Calculated properties

C$_{18}$H$_{20}$N$_2$O$_{14}$S$_2$ [P-1] was studied in r2SCAN+rVV10, where its B$_0$ equals 19 GPa.
Mo [Im-3m] was studied in DFT-r2SCAN, where its B$_0$ equals 273 GPa. Measurements on Mo (Im-3m) find a bulk modulus of 272.5 GPa (298 K, isothermal).
Ir$_3$RuCa$_2$Ge$_4$ [P-4m2] was studied in DFT-r2SCAN, where its B$_0$ equals 145 GPa.
MgMnRh2 [R-3m] was studied in DFT-PBEsol, where its B$_0$ equals 166 GPa.
AlS [Fm-3m] was studied in vdW-DF-cx, where its B$_0$ equals 72 GPa.
Within r2SCAN+U, MnNiZnO$_4$ [P4$_1$22] is found to have a B$_0$ of 190 GPa.
NbNaO$_2$ [P6$_3$/mmc] was studied in r2SCAN+rVV10, where its B$_0$ equals 167 GPa.
Within r2SCAN+U, VSnMg$_2$O$_6$ [P1] is found to have a B$_0$ of 180 GPa.
Mn$_2$AgS$_4$ [Fd-3m] was studied in DFT-r2SCAN, where its B$_0$ equals 79 GPa.
Ag$_2$Pd$_6$P [Fm-3m] was studied in DFT-r2SCAN, where its B$_0$ equals 149 GPa.
Within PET-OMat-S (machine-learned potential), TlSeS [P2$_1$/c] is found to have a B$_0$ of 19 GPa.
Zr$_5$Se$_8$ [C2/m] was studied in DFT-r2SCAN, where its B$_0$ equals 60 GPa.
Sn$_5$Cu$_3$Ir$_2$Hf$_4$Sc [C2] was studied in DFT-r2SCAN, where its B$_0$ equals 125 GPa.
Sn$_2$CaSr$_2$ [P4/mbm] was studied in DFT-r2SCAN, where its B$_0$ equals 34 GPa.
Within DFT-r2SCAN, RhHoGe [Pnma] is found to have a B$_0$ of 132 GPa.
Within DFT-r2SCAN, Al$_2$Ga$_5$Mg$_5$ [C2/m] is found to have a B$_0$ of 56 GPa.